First-principles data

According to GGA-PBEsol, HfPdCuSi2 (space group I-4m2) has a compression modulus of 174 GPa.
At the r²SCAN level, MnPd2Cu (space group I4/mmm) shows a compression modulus of 155 GPa.
According to DFT-LDA, RbCsO (space group F-43m) has a compression modulus of 33 GPa.
According to GGA-PBEsol, B3P2N (space group P3m1) has a compression modulus of 198 GPa.
According to r²SCAN, SrCaZnAl (space group Amm2) has a compression modulus of 32 GPa.
At the PET-OMat-S (machine-learned potential) level, WFeIrRh (space group I-4m2) shows a compression modulus of 205 GPa.
At the r²SCAN level, Nb4Al2C (space group Fd-3m) shows a compression modulus of 196 GPa.
At the GGA-PBEsol level, Co4Ni3 (space group I4/mmm) shows a compression modulus of 239 GPa.
At the r²SCAN level, Ta2Ru5B2P (space group P4/mbm) shows a compression modulus of 307 GPa.
According to r²SCAN, La6CoRuIn2 (space group Fm-3m) has a compression modulus of 48 GPa.
According to r²SCAN, La2VN3 (space group Immm) has a compression modulus of 155 GPa.
At the r²SCAN level, Sc2FeInC (space group P4/mmm) shows a compression modulus of 111 GPa.
According to r²SCAN, Zr3Cu4Ge2 (space group P-62m) has a compression modulus of 145 GPa.
At the r²SCAN level, Y2CuInS4 (space group Cmcm) shows a compression modulus of 57 GPa.
According to r²SCAN+U+rVV10, Mn13(As6O12)2(OH)14 (space group P-1) has a compression modulus of 21 GPa.
According to r²SCAN, NaGaZrO4 (space group Pmc2_1) has a compression modulus of 125 GPa.